DFT results

* Ru$_{3}$RhAl$_{4}$ (I4/mmm, no. 139): PBEsol unit cell volume (Z = 2) 210.3 Å³
* Mg2Al (P-62m): PBEsol unit cell volume (Z = 3) 182.5 Å³
* PdGa$_{3}$Sn (P2$_{1}$/m, no. 11): r2SCAN unit cell volume (10 atoms) 186.1 Å³
* ordered Cd$_{0.5}$Zn$_{0.5}$Te (P$\bar{4}$m2, no. 115): r2SCAN unit cell volume 127.1 Å³, number of atoms in the cell 4
* Nb$_{4}$InC$_{2}$P (P$\bar{6}$m2, no. 187): PBEsol unit cell volume (Z = 1) 115.6 Å³
* Ca$_{3}$Mg$_{2}$Sb$_{2}$Te$_{2}$ (C2/c, no. 15): r2SCAN unit cell volume (Z = 4) 1124 Å³
* As$_{3}$O$_{3}$Br$_{3}$ (P$\bar{3}$1m, no. 162): r2SCAN+D4 unit cell volume 477.0 Å³, number of atoms in the cell 18
* HfZr$_{2}$Se$_{3}$Te$_{3}$ (Cm, no. 8): rev-vdW-DF2 unit cell volume (Z = 2) 499.1 Å³
* Pt$_{5}$AlSn (P4/mmm, no. 123): MS-PBEl unit cell volume 115.1 Å³, number of formula units Z 1
* Pt5Cu7 (Cm): PBEsol unit cell volume (Z = 2) 312.1 Å³
* B1 cadmium monoxide: PBEsol unit cell volume (8 atoms) 103.2 Å³
* Ti$_{2}$NbN$_{3}$ (I4/mmm, no. 139): PET-OMAD-S (machine-learned potential) unit cell volume 116.9 Å³, number of atoms in the cell 12
* Ga3AlInPAs4 (Cm): HSE06 unit cell volume 468.6 Å³, number of formula units Z 2
* Au2MnIn (P2/m): r2SCAN unit cell volume (4 atoms) 73.08 Å³
* Mn5O8 (C2/m): HSE06 unit cell volume (26 atoms) 270.9 Å³
* V$_{4}$AuO$_{10}$ (C2/m, no. 12): PBE+U unit cell volume 741.0 Å³, number of atoms in the cell 60, volume per atom 12.35 Å³
* Ag16ZnB15Se32 (I-4): r2SCANh unit cell volume (Z = 2) 2473 Å³
* InSb2S (P-1): PBEsol unit cell volume 216.5 Å³, number of atoms in the cell 8
* Mn3Co2PtIr2 (Fmm2): PBEsol (remark: not the ground state) unit cell volume (Z = 4) 393.6 Å³, volume per atom 12.30 Å³
* Al8P5BiAs2 (Pm): GFN1-xTB (tight binding) unit cell volume (16 atoms) 368.6 Å³, volume per atom 23.04 Å³
* Sc$_{8}$Te$_{3}$Se (Amm2, no. 38): r2SCAN unit cell volume 525.3 Å³, number of formula units Z 2
* Na$_{11}$Pd$_{2}$Au$_{7}$ (Cm, no. 8): r2SCAN unit cell volume (40 atoms) 842.0 Å³
* LaSbIn$_{2}$O$_{6}$ (R32, no. 155): PBEsol unit cell volume (hexagonal axes, 30 atoms) 411.8 Å³, volume per atom 13.73 Å³
* Ta$_{2}$TiN$_{3}$ (Cm, no. 8): PBEsol unit cell volume (12 atoms) 123.2 Å³, volume per atom 10.27 Å³